DFT results

At the DFT-HSE06 level, Al2Pt2FeMnTi2 (space group No. 115) shows an average DOS within approximately ±0.4 eV of the Fermi level of 0.149 states/eV per atom, a spin polarization P close to the Fermi level of 47.93 % and a largest on-site spin moment of 1.957 Bohr magnetons. At the PBEsol+SOC level, Al6Ag5 (space group No. 71) shows an average DOS within approximately ±0.4 eV of the Fermi level of 0.336 states/eV per atom. At the DFT-r2SCAN level, substitutional Ni on the Pd site (Ni_Pd) in CuPd3Ba8 (space group No. 166) (1/6 substitution) shows an average DOS within approximately ±0.4 eV of the Fermi level of 0.769 states/eV per atom. According to DFT-PBEsol, substitutional Bi on the Ga site (Bi_Ga) in GaCoMn2 (space group No. 216) (1/8 substitution) (remark: doubtful) has an average DOS within approximately ±0.4 eV of the Fermi level of 0.656 states/eV per atom, a spin polarization P close to the Fermi level of 43.72 %, a total spin magnetic moment of the cell of 18.03 Bohr magnetons and a largest on-site spin moment of 2.695 Bohr magnetons. At the optB88-vdW level, Mo3TaS7Te (space group No. 156) (sheared by +6.75% between the [11-20] and [1-100] axes) shows an average DOS within approximately ±0.4 eV of the Fermi level of 0.230 states/eV per atom. At the DFT-HSE06 level, a neutral vacant Nb site (Va_Nb) (7-fold site) in Nb5Si4 (space group No. 193) (36-atom supercell) shows an average DOS within approximately ±0.4 eV of the Fermi level of 0.391 states/eV per atom. According to DFT-r2SCAN, AuNi4Sc (space group No. 216) has an average DOS within approximately ±0.4 eV of the Fermi level of 1.012 states/eV per atom. At the DFT-PBEsol level, neutral interstitial H (H_i) in AlTi2BaO6 (space group No. 8) (30-atom supercell) shows an average DOS within approximately ±0.4 eV of the Fermi level of 0.315 states/eV per atom, a spin polarization P close to the Fermi level of 48.80 %, a total spin magnetic moment of the cell of 1.996 Bohr magnetons and a largest on-site spin moment of 0.303 Bohr magnetons. At the MS-B86bl level, ZnW2Se4 (space group No. 227) shows an average DOS within approximately ±0.4 eV of the Fermi level of 0.896 states/eV per atom. At the DFT-PBEsol level, AlB2-type NbB2 (space group P6/mmm) shows an average DOS within approximately ±0.4 eV of the Fermi level of 0.335 states/eV per atom. At the DFT-r2SCAN level, a neutral vacant Fe site (Va_Fe) in Fe3CrNb2 (space group No. 166) (24-atom supercell) (remark: doubtful) shows an average DOS within approximately ±0.4 eV of the Fermi level of 1.008 states/eV per atom, a spin polarization P close to the Fermi level of 4.42 %, a total spin magnetic moment of the cell of 15.83 Bohr magnetons and a largest on-site spin moment of 2.162 Bohr magnetons. According to DFT-r2SCAN, ε-Ti2N (space group No. 136) has an average DOS within approximately ±0.4 eV of the Fermi level of 0.468 states/eV per atom. According to SCAN+rVV10, a neutral vacant Cu site (Va_Cu) (next to 8 Al, 5 Cu and 1 Ni) in Al8Cu3Ni3Ir2 (space group No. 99) (32-atom supercell) has an average DOS within approximately ±0.4 eV of the Fermi level of 0.346 states/eV per atom. According to vdW-DF3-opt2, substitutional Te on the P site (Te_P) in NiIrCaP2 (space group No. 119) (1/10 substitution) has an average DOS within approximately ±0.4 eV of the Fermi level of 0.479 states/eV per atom. According to vdW-DF3-opt2, PbGeTe3 (space group No. 162) has an average DOS within approximately ±0.4 eV of the Fermi level of 0.518 states/eV per atom. At the optB88-vdW level, a neutral Cu vacancy (site 3 of 4) in Mg3YCu8 (space group P1) (36-atom cell) shows an average DOS within approximately ±0.4 eV of the Fermi level of 0.449 states/eV per atom. At the BEEF-vdW level, a neutral Se-on-Sn antisite defect (Se_Sn) (next to 4 Se and 2 Te) in Sn3TeSe3 (space group No. 11) (28-atom supercell) shows an average DOS within approximately ±0.4 eV of the Fermi level of 0.406 states/eV per atom. At the HSE12s level, Mo substituting for V in Ti2V2GeSi (space group P4mm) (1 in 8) shows an average DOS within approximately ±0.4 eV of the Fermi level of 0.415 states/eV per atom. At the r2SCAN+SOC level, substitutional Pd on the Rh site (Pd_Rh) in CuRh2Si (space group No. 225) (1/16 substitution) shows an average DOS within approximately ±0.4 eV of the Fermi level of 0.368 states/eV per atom. According to DFT-r2SCAN, substitutional Cu on the Pt site (Cu_Pt) in AgPtNb6 (space group No. 200) (1/4 substitution) has an average DOS within approximately ±0.4 eV of the Fermi level of 1.008 states/eV per atom. At the DFT-HSE06 level, a neutral vacant Ti site (Va_Ti) (site 1 of 3) in Ti5O (space group No. 15) (36-atom supercell) shows an average DOS within approximately ±0.4 eV of the Fermi level of 0.505 states/eV per atom. According to DFT (LDA), In3B3P5As (space group No. 156) has an average DOS within approximately ±0.4 eV of the Fermi level of 0.136 states/eV per atom. At the DFT-PBEsol level, Al3PtIrMo3 (space group No. 146) shows an average DOS within approximately ±0.4 eV of the Fermi level of 0.820 states/eV per atom. At the r2SCAN+SOC level, substitutional Ba on the Sr site (Ba_Sr) in AgLa2Sr (space group No. 99) (1/8 substitution) shows an average DOS within approximately ±0.4 eV of the Fermi level of 1.168 states/eV per atom.